- Mo3IrPtAl3 (P3): r2SCAN volume of the conventional unit cell 362.3 Å³, number of atoms in the cell 24
- HfZr3O8 (Cmmm): PBEsol volume of the conventional unit cell 257.9 Å³, number of formula units Z 2, volume per atom 10.74 Å³
- Pt3CoSi4 (P21/m, monoclinic): PET-OMAD-S (machine-learned potential) volume of the conventional unit cell 223.5 Å³, number of atoms in the cell 16
- YAuS2O8 (Amm2, orthorhombic): LDA volume of the conventional unit cell (24 atoms) 326.5 Å³
- Ba2CaUO6 (C2/m): r2SCAN volume of the conventional unit cell (20 atoms) 327.4 Å³
- TaNb5N6 (P-62m): LDA volume of the conventional unit cell (Z = 1) 123.0 Å³
- ZrSi3CGe3 (P3m1, trigonal): PET-OMAD-S (machine-learned potential) volume of the conventional unit cell 157.1 Å³, number of atoms in the cell 8
- 1T-TiSe2 (P-3m1, trigonal): PBE+D3(BJ) volume of the conventional unit cell (Z = 1) 61.48 Å³, volume per atom 20.49 Å³
- YAgS2 (R3m, rhombohedral): HSE06+D3 volume of the conventional unit cell (hexagonal axes, Z = 3) 272.4 Å³
- K2AgF3 (P-3m1, trigonal): PET-MAD-S 1.6+D3(BJ) (machine-learned potential) volume of the conventional unit cell 101.9 Å³, number of formula units Z 1
- Sn7WO16 (Immm, orthorhombic): r2SCANh volume of the conventional unit cell 572.2 Å³, number of atoms in the cell 48, volume per atom 11.92 Å³
- PdTa2Se6 (C2/m, monoclinic): PBE volume of the conventional unit cell (18 atoms) 463.5 Å³, volume per atom 25.75 Å³
- MgVO3 (Cmcm, orthorhombic): r2SCAN volume of the conventional unit cell (Z = 4) 276.6 Å³
- BeCuAgGeSe4 (I-4, tetragonal): r2SCAN+rVV10 volume of the conventional unit cell 342.4 Å³, number of atoms in the cell 16
- NbN (Fm-3m): PBEsol volume of the conventional unit cell 83.89 Å³, number of atoms in the cell 8
- Nd3CuAl5 (P2/m): r2SCAN volume of the conventional unit cell (Z = 2) 406.6 Å³
- cubic spinel ZnIn2O4: r2SCAN+D4 volume of the conventional unit cell 705.8 Å³, number of formula units Z 8
- defect chalcopyrite ZnGa2S4 (I-4, tetragonal): HSE06+D3 volume of the conventional unit cell (14 atoms) 282.5 Å³
- Fr3CoO3 (P21/m, monoclinic): r2SCAN+U+rVV10 volume of the conventional unit cell (Z = 2) 367.2 Å³
- AuNiSn2 (P-3m1, trigonal): PET-OMat-S (machine-learned potential) volume of the conventional unit cell (Z = 1) 80.62 Å³
- VPt3 (Pm-3m): HSE06 volume of the conventional unit cell (Z = 1) 59.45 Å³
- MgZrO3 (Imma): HSE06 volume of the conventional unit cell (20 atoms) 235.2 Å³
- LaGa6Si (P4/mmm, tetragonal): BEEF-vdW volume of the conventional unit cell 164.7 Å³, number of formula units Z 1
- LaP2 (Fm-3m, cubic): r2SCAN volume of the conventional unit cell 319.5 Å³, number of atoms in the cell 12
- 211 MAX phase Ti2AlC: HSE03 volume of the conventional unit cell (Z = 2) 109.7 Å³, volume per atom 13.72 Å³
- MgIn2Se4 (I-42m, tetragonal): HSE06 volume of the conventional unit cell 404.5 Å³, number of formula units Z 2
- Mg4Hf4Cu3AgZn4 (P-43m): PBEsol volume of the conventional unit cell 262.4 Å³, number of atoms in the cell 16
- YSbTe (Pnma, orthorhombic): r2SCANh volume of the conventional unit cell (Z = 4) 340.9 Å³, volume per atom 28.41 Å³
- CsMg2Ca2As3 (Pmmm, orthorhombic): r2SCAN volume of the conventional unit cell (8 atoms) 254.1 Å³
- MnIrBr6 (R-3, rhombohedral): HISS (remark: doubtful) volume of the conventional unit cell (hexagonal axes) 632.7 Å³, number of atoms in the cell 24
- CsWO2F3 (Imma, orthorhombic): r2SCAN volume of the conventional unit cell 519.1 Å³, number of atoms in the cell 28
- KCoO2 (I-42d): r2SCAN volume of the conventional unit cell 233.4 Å³, number of formula units Z 4